DFT results

Within GFN1-xTB (tight binding), Ti (space group Fm-3m) is found to have a volume of the unit cell of 73.47 Å³ and a number of atoms in the cell of 4. Au₂Cu₂SbSn (space group No. 160) was studied in PET-OMAD-S (machine-learned potential), where its cell volume (hexagonal axes, 18 atoms) equals 353.5 Å³ and its volume per atom equals 19.64 Å³. Ag₄GeSb₄Si (space group No. 38) was studied in DFT-PBE, where its cell volume V (20 atoms) equals 499.0 Å³. ordered HgS₀.₆Se₀.₄ (space group No. 160) was studied in Stillinger-Weber (force field), where its unit-cell volume (hexagonal axes) equals 788.0 Å³, its number of atoms in the cell equals 30 and its volume per atom equals 26.27 Å³. Within DFT-PBEsol, MgCdSeTe (space group P3m1) is found to have a unit cell volume of 122.1 Å³ and a number of atoms in the cell of 4. HoMnPS (space group No. 156) was studied in r2SCAN+rVV10, where its volume of the unit cell (Z = 1) equals 86.28 Å³ and its volume per atom equals 21.57 Å³. Ca2LaNbO6 (space group C2/m) was studied in r2SCAN+D3(BJ)-ATM, where its conventional cell volume (20 atoms) equals 283.7 Å³. cubic K2SiF6 (space group Fm-3m) was studied in PBEsol+D3, where its unit cell volume equals 497.8 Å³ and its number of atoms in the cell equals 36. Ba₃Mn₂N₆Sr₃ (space group No. 174) was studied in DFT-PBEsol, where its unit-cell volume equals 288.3 Å³ and its number of formula units Z equals 1. Within DFT-HSE06, Ag₄Br₂ClH (space group No. 10) is found to have a volume of the conventional unit cell (8 atoms) of 161.3 Å³. Br₅Cs₂ITh (space group No. 107) was studied in DFT-HSE06, where its unit cell volume (18 atoms) equals 794.3 Å³. Within DFT-HSE06, Mg₂O₈Ti₃ (space group No. 212) is found to have a unit-cell volume of 595.4 Å³ and a number of formula units Z of 4. Within DFT-PBE, CoGe₂HoTb (space group No. 12) is found to have a unit cell volume (20 atoms) of 396.4 Å³. Within DFT-PBEsol, CrCu₃ (space group No. 221) (remark: not the ground state) is found to have a volume of the unit cell of 48.69 Å³ and a number of atoms in the cell of 4. Within DFT-PBEsol, tetragonal F₂HK is found to have a conventional cell volume of 212.3 Å³ and a number of formula units Z of 4. Within DFT-r2SCAN, Sr2IrAl (space group R3m) is found to have a volume of the conventional unit cell (hexagonal axes) of 398.2 Å³ and a number of formula units Z of 3.